First-principles data

Ag [R-3m] was studied in r²SCAN, where its elastic stiffness constant C<sub>11</sub> equals 148 GPa, its elastic stiffness constant C<sub>12</sub> equals 90.8 GPa, its elastic stiffness constant C<sub>13</sub> equals 72.1 GPa, its elastic stiffness constant C<sub>33</sub> equals 165 GPa, its elastic stiffness constant C<sub>44</sub> equals 25.1 GPa and its elastic stiffness constant C<sub>14</sub> equals 4.1 GPa. Within r²SCAN, RuIr3 [I4/mmm] is found to have an elastic stiffness constant C<sub>11</sub> of 628 GPa, an elastic stiffness constant C<sub>12</sub> of 242 GPa, an elastic stiffness constant C<sub>13</sub> of 241 GPa, an elastic stiffness constant C<sub>33</sub> of 628 GPa, an elastic stiffness constant C<sub>44</sub> of 290 GPa and an elastic stiffness constant C<sub>66</sub> of 292 GPa. Ba2Ag2TeSeF2 [P4mm] was studied in r²SCAN, where its elastic stiffness constant C<sub>11</sub> equals 93.1 GPa, its elastic stiffness constant C<sub>12</sub> equals 26.4 GPa, its elastic stiffness constant C<sub>13</sub> equals 39.5 GPa, its elastic stiffness constant C<sub>33</sub> equals 55.1 GPa, its elastic stiffness constant C<sub>44</sub> equals 25.2 GPa and its elastic stiffness constant C<sub>66</sub> equals 18.3 GPa. Within r²SCAN, ZrTiSnC [P-3m1] is found to have an elastic stiffness constant C<sub>11</sub> of 259 GPa, an elastic stiffness constant C<sub>12</sub> of 67.4 GPa, an elastic stiffness constant C<sub>13</sub> of 87.1 GPa, an elastic stiffness constant C<sub>33</sub> of 255 GPa, an elastic stiffness constant C<sub>44</sub> of 94.7 GPa and an elastic stiffness constant C<sub>14</sub> of -7.3 GPa. Y<sub>3</sub>Mg<sub>2</sub>Ru [Cmmm, no. 65] was studied in r²SCAN, where its elastic stiffness constant C<sub>44</sub> equals 43.3 GPa, its elastic stiffness constant C<sub>55</sub> equals 39.6 GPa and its elastic stiffness constant C<sub>66</sub> equals 30.3 GPa. Y4CuS2 [Cmcm] was studied in r²SCAN, where its elastic stiffness constant C<sub>44</sub> equals 36.0 GPa, its elastic stiffness constant C<sub>55</sub> equals 41.3 GPa and its elastic stiffness constant C<sub>66</sub> equals 61.1 GPa. Ca<sub>2</sub>SnS<sub>3</sub> [Immm, no. 71] was studied in r²SCAN, where its elastic stiffness constant C<sub>11</sub> equals 104 GPa, its elastic stiffness constant C<sub>12</sub> equals 22.1 GPa, its elastic stiffness constant C<sub>13</sub> equals 50.0 GPa, its elastic stiffness constant C<sub>22</sub> equals 137 GPa, its elastic stiffness constant C<sub>23</sub> equals 22.9 GPa and its elastic stiffness constant C<sub>33</sub> equals 109 GPa. SrAgScS<sub>3</sub> [P2<sub>1</sub>/m, no. 11] was studied in r²SCAN, where its elastic stiffness constant C<sub>11</sub> equals 71.5 GPa, its elastic stiffness constant C<sub>12</sub> equals 33.1 GPa, its elastic stiffness constant C<sub>13</sub> equals 47.5 GPa, its elastic stiffness constant C<sub>22</sub> equals 124 GPa, its elastic stiffness constant C<sub>23</sub> equals 42.2 GPa and its elastic stiffness constant C<sub>33</sub> equals 103 GPa. NaMg<sub>4</sub>(AsO<sub>4</sub>)<sub>3</sub> [I-42d, no. 122] was studied in r²SCAN, where its elastic stiffness constant C<sub>11</sub> equals 221 GPa, its elastic stiffness constant C<sub>12</sub> equals 85.2 GPa, its elastic stiffness constant C<sub>13</sub> equals 84.7 GPa, its elastic stiffness constant C<sub>33</sub> equals 158 GPa, its elastic stiffness constant C<sub>44</sub> equals 73.6 GPa and its elastic stiffness constant C<sub>66</sub> equals 69.9 GPa. Within r2SCAN+U, ScIn<sub>2</sub>CrO<sub>6</sub> [R3, no. 146] is found to have an elastic stiffness constant C<sub>15</sub> of -1.0 GPa. Within r2SCAN+rVV10 and r2SCAN, TeS [P2<sub>1</sub>2<sub>1</sub>2<sub>1</sub>, no. 19] is found to have an elastic stiffness constant C<sub>44</sub> of 7.6 GPa, an elastic stiffness constant C<sub>55</sub> of 7.3 GPa and an elastic stiffness constant C<sub>66</sub> of 3.2 GPa. Pd8Si2Bi [C2/m] was studied in r²SCAN, where its elastic stiffness constant C<sub>11</sub> equals 168 GPa, its elastic stiffness constant C<sub>12</sub> equals 132 GPa, its elastic stiffness constant C<sub>13</sub> equals 116 GPa, its elastic stiffness constant C<sub>22</sub> equals 198 GPa, its elastic stiffness constant C<sub>23</sub> equals 143 GPa and its elastic stiffness constant C<sub>33</sub> equals 208 GPa. Within r²SCAN, AgAlSnS<sub>4</sub> [Imma, no. 74] is found to have an elastic stiffness constant C<sub>44</sub> of 44.8 GPa, an elastic stiffness constant C<sub>55</sub> of 43.5 GPa and an elastic stiffness constant C<sub>66</sub> of 16.3 GPa. Sc<sub>5</sub>Sb<sub>2</sub> [Cmcm, no. 63] was studied in r²SCAN, where its elastic stiffness constant C<sub>44</sub> equals 42.6 GPa, its elastic stiffness constant C<sub>55</sub> equals 63.0 GPa and its elastic stiffness constant C<sub>66</sub> equals 42.6 GPa. Within r²SCAN, Ba<sub>2</sub>OF<sub>2</sub> [Ibam, no. 72] is found to have an elastic stiffness constant C<sub>44</sub> of 10.2 GPa, an elastic stiffness constant C<sub>55</sub> of 22.5 GPa and an elastic stiffness constant C<sub>66</sub> of 8.0 GPa. Within r²SCAN, AlSnSbO<sub>6</sub> [P-31c, no. 163] is found to have an elastic stiffness constant C<sub>11</sub> of 393 GPa, an elastic stiffness constant C<sub>12</sub> of 149 GPa, an elastic stiffness constant C<sub>13</sub> of 141 GPa, an elastic stiffness constant C<sub>33</sub> of 297 GPa, an elastic stiffness constant C<sub>44</sub> of 139 GPa and an elastic stiffness constant C<sub>15</sub> of 9.4 GPa.